First-principles data

trigonal MgBr2(0001) deposited on orthorhombic YCuS2(001)
functional: r2SCAN+rVV10
separation work: 0.196 J/m2
shortest nearest-neighbour distance across the interface: 2.66 Å
interface dipole potential step ΔV: -0.528 eV

orthorhombic Bi2MoO6(100) deposited on cubic Si(100)
functional: r2SCAN+rVV10
separation work: 2.23 J/m2
shortest nearest-neighbour distance across the interface: 1.63 Å
interface dipole potential step ΔV: 0.76 eV

Fm-3m Pt(110) on Pm-3m FeNi3(110), fit 2
functional: r2SCAN+rVV10
separation work: 4.49 J/m2
shortest nearest-neighbour distance across the interface: 2.51 Å
work function difference (Pt minus FeNi3): 1.33 eV

hexagonal LiPd(0001) deposited on trigonal TiTe2(0001)
functional: r2SCAN+rVV10
separation work: 1.46 J/m2
shortest nearest-neighbour distance across the interface: 2.57 Å
work function difference (LiPd minus TiTe2): -1.33 eV